First-principles data

MgSrSi (space group P4/nmm) by DFT-HSE06 → calculated energy band gap 0.00 eV
C15H12N2O4S (space group P-1) by r2SCAN+rVV10 → N 2p orbital occupancy per atom 3.5, centroid of the occupied N 2p PDOS (E_VBM = 0) -5.50 eV, S 3p orbital occupancy per atom 3.7, centroid of the occupied S 3p PDOS (E_VBM = 0) -4.37 eV
ZnMg5O6 (space group C2/m) by DFT-r2SCAN → effective longitudinal optical phonon frequency 83 meV
strontium hydroxide chloride (Sr(OH)Cl) (space group P63mc) by DFT-r2SCAN → Sr-projected ⟨ωph⟩ 126 1/cm, O-projected ⟨ωph⟩ 353 1/cm, H-projected ⟨ωph⟩ 1600 1/cm, Cl-projected ⟨ωph⟩ 140 1/cm
Y4GeSbSe2 (space group P2/m) by r2SCAN+rVV10 (remark: metallic, and in good metals electrons carry most of the heat) → Pugh ratio (K/G) 1.54, longitudinal sound velocity vL 4.90 km s⁻¹, transverse sound velocity 2.89 km s⁻¹, vm 3.21 km s⁻¹, θD 323 K, minimal lattice thermal conductivity (k_min) 0.68 W/m-K
Ag2CsRbTe2 (space group P-3m1) by PET-MAD-S 1.6 (machine-learned potential) → elastic tensor component C44 11.69 GPa, ν_VRH 0.271, longitudinal sound speed in the polycrystalline material 2.935 km s⁻¹, polycrystalline transverse sound velocity 1.646 km s⁻¹, Debye characteristic temperature from elastic data 164.9 K
MoPd5Pt2 (space group Pbam) by DFT-r2SCAN → lightness (L*) 89, a* coordinate in CIELAB color space 0.00, CIE 1976 b* coordinate 2, C* 2
Al6Pt5Sr3 (space group Pmmn) by DFT-r2SCAN → E_form -0.96 eV per atom
Co5Ni4Pt (space group P1) by DFT-r2SCAN → plasma frequency 5.36 eV, rms electron group velocity at EF 3.73 ×10⁵ m/s, ρλ 10.1 ×10⁻¹⁶ Ω m², ħω_p,min 5.13 eV, maximum plasma energy ħω_p 5.55 eV, ρλ along the most favorable axis 9.37 ×10⁻¹⁶ Ω m²
Rh7Ni2Y3 (space group R-3m) by DFT-r2SCAN → energy width ΔE of the hyperbolic window 0.00 eV, average interband contribution to Im(ε) in the 800–2500 nm range 64
silicon dioxide (SiO2) (space group Ibam), -1.2% [100] uniaxial strain by DFT-r2SCAN → ε(0) 4.4 [experiment: unstrained SiO2 (amorphous, silica glass): static permittivity 3.8 (298 K)]
Cr2MoC (space group Cmcm) by DFT-r2SCAN → elastic stiffness C11 534 GPa, elastic stiffness C12 229 GPa, elastic stiffness C13 248 GPa, elastic stiffness C22 492 GPa, elastic stiffness C23 227 GPa, elastic stiffness C33 463 GPa
Ba4B2ON4 (space group Cmce), Ba vacancy, site 8f at 0 0.19 0.31, in the growth that favours it most by r2SCAN with HSE06 band edges → E_form (EF at midgap) 2.22 eV
YNa2F6 (space group P-62m) by DFT-r2SCAN → average QTAIM charge of Na 0.91 e, average QTAIM charge of Y 2.40 e, average QTAIM charge of F -0.70 e
PuNa3Sb2Te6 (space group C2/m) by r2SCAN+rVV10 → average volume per atom 31.6 Å³ per atom
Fddd Sc2S3(001) on P-3m1 Ge2Sb2Te5(0001) by r2SCAN+rVV10 with HSE06 band edges → valence band lineup (Sc2S3 measured from Ge2Sb2Te5) -0.90 eV, conduction band lineup (Sc2S3 measured from Ge2Sb2Te5) 0.70 eV
Al2Cu5Mg (space group I41/amd) by DFT-r2SCAN → 450 nm reflectance 56 %, 550 nm reflectance 54 %, 633 nm reflectance 41 %, 650 nm reflectance 40 %
ScNaSi2O6 pyroxene, electrons in the conduction band by r2SCAN + spin-orbit coupling (remark: The electrons are so heavy that they may hop rather than move in bands, which the calculation assumes) → highest power factor normalised by the relaxation time at 300 K 13 ×10¹⁰ W/(m K² s), highest power factor normalised by the relaxation time at 600 K 18 ×10¹⁰ W/(m K² s), highest power factor normalised by the relaxation time at 900 K 18 ×10¹⁰ W/(m K² s)
LaV2CoIr (space group Cmcm) by DFT-r2SCAN → average volume per atom 17.6 Å³ per atom
CuPtTi2 (space group I4/mmm) by DFT-r2SCAN → modulus of the Ti atomic spin moment with SO coupling 0.61 μB
Au3La2Si3 (space group Pmmn) by DFT-r2SCAN → La 5d partial density of states at the Fermi level per eV per La atom 0.72, La 4f partial density of states at the Fermi level per eV per La atom 0.074, Au 5d partial density of states at the Fermi level per eV per Au atom 0.086, Si 3p partial density of states at the Fermi level per eV per Si atom 0.25
D022 Pd3Ta, silver substituting for palladium (Ag_{Pd}) (site 2 of 2), 1 out of 27 by HSEsol → density of states within about 0.4 eV of the Fermi energy 0.271 states/eV per atom
Fe6LiGe4 (space group R-3m) by DFT-r2SCAN → B0 125 GPa
Au3PtSr2 (space group Pmm2) by DFT-r2SCAN → real relative permittivity (n² − k²) at 633 nm 2.1, absorptive part ε2 of the complex permittivity for 633 nm light 10
CrWV2Ta2 (space group P4mm) by DFT-PBEsol (remark: without LO-TO splitting) → highest-frequency Γ mode without LO–TO splitting 297 1/cm
ZnSiO3 (space group R3m), (11-20) surface, 7.8 Å film by optPBE-vdW → calculated direct band gap 2.938 eV
Ni4GdAs2 (space group P42/mnm) by DFT-r2SCAN → E_form -0.62 eV per atom
C2/c Li3TaO4(001) on P4/nmm SmSF(001) by r2SCAN+rVV10 → interface separation energy 0.81 J/m2, shortest distance across the interface 2.22 Å, interface dipole potential -1.20 eV
V2Ba3O3S4 (space group P63) by DFT-HSE06 → magnetic moment 0.17 μB per atom
m-zirconium oxide, calcium-silicon pair (Ca_{Zr}–Si_{Zr}) by DFT-HSE06 → Eb (Ca_{Zr}[2−] + Si_{Zr}[0] -> (Ca_{Zr}-Si_{Zr})[2−], positive if bound) 0.58 eV
AgLiRb2Br2Cl2 (space group Pmm2) by DFT (LDA) (remark: doubtful: it includes the strain energy of another functional's geometry) → E_form -1.61 eV per atom
Ni2V2NbTa (space group Amm2) by DFT-r2SCAN → absorptive part of the interband relative permittivity at 3 eV 20, absorptive part of the interband relative permittivity at 5 eV 12